At the r2SCAN level, SrSn$_{3}$ (R$\bar{3}$m, no. 166) shows a mean Bader basin volume (Sr) of 20.2 Å³ and a mean Bader basin volume (Sn) of 32.8 Å³.

According to r2SCAN, Ca$_{4}$Ta$_{2}$O$_{9}$ (P2$_{1}$/c, no. 14) has a mean Bader basin volume (Ca) of 11.6 Å³, a mean Bader basin volume (Ta) of 9.1 Å³ and a mean Bader basin volume (O) of 14.1 Å³.

At the r2SCAN level, HoOs$_{2}$ (P6$_{3}$/mmc, no. 194) shows a mean Bader basin volume (Ho) of 14.3 Å³ and a mean Bader basin volume (Os) of 19.3 Å³.

At the r2SCAN+rVV10 level, CaLa$_{3}$S$_{4}$ (Pm$\bar{3}$m, no. 221) shows a mean Bader basin volume (Ca) of 14.1 Å³, a mean Bader basin volume (La) of 22.3 Å³ and a mean Bader basin volume (S) of 29.3 Å³.